Computed values

At the r2SCAN level, HgZn(SCN)4 [I-4] shows a mean Bader atomic volume of mercury of 24.1 Å^3, a mean Bader atomic volume of zinc of 11.2 Å^3, a mean Bader atomic volume of carbon of 11.5 Å^3, a mean Bader atomic volume of nitrogen of 20.5 Å^3 and a mean Bader atomic volume of sulfur of 29.6 Å^3.
At the r2SCAN level, an Al dopant on a La site complexed with a N dopant on an O site in A-La2O3 (remark: Al_La–N_O(+5) may not be converged; the host may rearrange around N_O(+5); N_O(+5) may not be converged) shows a pairing energy for (Al_La-N_O)^{+5} formed from Al_La^{0} + N_O^{+5} (isolated defects minus complex) of 1.57 eV.
According to r2SCAN, hexagonal AlKGeO4 [#173] has an E_form of -2.47 eV/atom.
According to r²SCAN+U+rVV10, trigonal Cr2RbCl6 [#162] has an effective density of states for holes at T = 300 K of 9.5e+20 cm⁻³, a ΔE to next VB (same spin) of 1.77 eV and a splitting between the highest spin-up and highest spin-down valence states of 2.82 eV.
According to PBEsol, θ-Al2O3 (remark: doubtful: the differences between the cells may be largely numerical noise or rounding) has a CBM effective mass of 0.37 m0.
According to r2SCAN, NaBaAgH4 [P3m1] has an electron effective mass m_n* (density of states) of 2.1 m0, an effective conduction band density of states (300 K) of 7.7e+19 cm⁻³, a spacing of the two lowest CBs of 0.21 eV, a hole eff. mass of 1.3 m0, a hole density-of-states effective mass of 3.3 m0 and an effective density of states for holes at T = 300 K of 1.5e+20 cm⁻³.
According to GFN1-xTB (tight binding), monoclinic BiSe2 [#12] has a cell volume per atom of 23.6 Å3/atom.
At the r²SCAN+SOC level, trigonal AlZr3CN [#164] shows a density of electronic states g(E) within roughly 0.4 eV on either side of the Fermi level of 0.366 states/eV per atom.